DFT results

Task: estimate the HSE06 hybrid DFT result for Ag2MnF6 (space group C2/m).
Answer: calculated largest gap near EF 2.714 eV, calculated energy separation between the highest filled and lowest empty states 2.714 eV and maximum spin magnetic moment on a single atom 2.745 μB

Q: What does r2SCAN+rVV10 give for a neutral Te(In) center in potassium indium telluride KInTe₂ (space group I4/mcm) (32-atom cell)?
A: The calculated largest gap near EF is 0.546 eV and the calculated energy separation between the highest filled and lowest empty states is 0.000 eV.

Task: estimate the r2SCAN meta-GGA result for hexagonal InGaO₃ (space group P6₃/mmc).
Answer: calculated largest gap near EF 2.166 eV and calculated energy separation between the highest filled and lowest empty states 2.166 eV
In the lab, InGaO3 (β-Ga2O3 type, C2/m) shows a band gap of 3.3 eV (approximate).

Task: estimate the DD-r2SCANH result for BeAl₂SiN₄ (space group I4̄2m).
Answer: calculated largest gap near EF 5.725 eV and calculated energy separation between the highest filled and lowest empty states 5.725 eV